{"formula": "CuTlTe₂ (copper thallium telluride)", "sg": "I-42d", "xc": "LDA", "cell volume V (Z = 4) [Å³]": 484.3}
{"formula": "Mo₃SSe₇W", "sg": "P3m1", "xc": "HSE06+D3(BJ)", "cell volume V [Å³]": 222.8, "number of formula units Z": 1}
{"formula": "natrotantite (Na₂O₁₁Ta₄)", "xc": "r2SCANh", "cell volume V (hexagonal axes) [Å³]": 1217, "number of atoms in the cell": 102}
{"formula": "Pb₃CdS₄ (lead cadmium sulfide)", "sg": "Pmmm", "xc": "revPBE", "cell volume V [Å³]": 209.9, "number of atoms in the cell": 8}
{"formula": "intermetallic BeZr", "sg": "Cmcm", "xc": "SCAN", "cell volume V (8 atoms) [Å³]": 128.4, "volume per atom [Å³]": 16.05}
{"formula": "intermetallic HfZr", "sg": "P-6m2", "xc": "r2SCAN", "cell volume V [Å³]": 45.72, "number of formula units Z": 1}
{"formula": "CuMnO₂ (copper manganese oxide)", "sg": "C2/m", "xc": "r2SCAN+U", "cell volume V [Å³]": 92.64, "number of formula units Z": 2, "volume per atom [Å³]": 11.58}
{"formula": "KScTe2", "sg": "I4/mcm", "xc": "r2SCAN+rVV10", "cell volume V (16 atoms) [Å³]": 553.3}
{"formula": "MgO₃Ti perovskite", "sg": "Pnma", "xc": "BEEF-vdW", "cell volume V (20 atoms) [Å³]": 203.4}
{"formula": "Cs₂CeCl₆ (cesium cerium chloride)", "sg": "P-3m1", "xc": "r2SCAN", "cell volume V [Å³]": 299.4, "number of atoms in the cell": 9, "volume per atom [Å³]": 33.26}
{"formula": "Pd2SnGe", "sg": "Pmn21", "xc": "PET-OMAD-S (machine-learned potential)", "cell volume V (8 atoms) [Å³]": 138.5}
{"formula": "intermetallic YbTh", "sg": "Pm-3m", "xc": "r2SCAN+rVV10", "cell volume V (Z = 1) [Å³]": 61.94}